{"formula": "orthorhombic HoGaO3", "sg": "Pnma", "xc": "harmonic phonons in HSE06 (as a correction to r2SCAN's)", "average vibrational frequency calculated with the HSE06 hybrid functional [cm⁻¹]": 341, "vibrational zero-point energy (ZPE) with the HSE06 hybrid functional [meV per atom]": 63.4, "HSE06-calculated lowest vibrational frequency among modes that double the unit cell (negative for an unstable mode) [cm⁻¹]": 69, "HSE06 maximum phonon frequency ω_max [cm⁻¹]": 686, "one-dimensional root-mean-square displacement of oxygen at 0 K (HSE06) [angstrom]": 0.0528, "HSE06 mean force constant of O [N/m]": 203}